{"compound": "AlGa₃Zn₂O₈", "space_group": "R3̄m", "system": "+3% biaxial strain in the (0001) plane", "method": "r²SCAN", "static relative permittivity": 11}
{"compound": "SrCaZnP2", "space_group": "Cmc21", "method": "r²SCAN", "static relative permittivity": 16}
{"compound": "rhombohedral In₂O₃", "system": "-0.75% biaxial strain in the (11-20) plane", "method": "r²SCAN", "static relative permittivity": 12}
{"compound": "ZnSr₂BaSi₂O₈", "space_group": "P3̄m1", "system": "-2.25% biaxial strain in the (11-20) plane", "method": "r²SCAN", "static relative permittivity": 18}
{"compound": "CaFeGe2O6", "space_group": "C2/c", "method": "r2SCAN+U and HSE06", "static relative permittivity": 10}
{"compound": "Sn₃BaO₄", "space_group": "P6̄2c", "method": "r²SCAN", "static relative permittivity": 13}
{"compound": "CdZnMg₄S₆", "space_group": "C2/m", "system": "at 10 GPa", "method": "r²SCAN", "static relative permittivity": 15}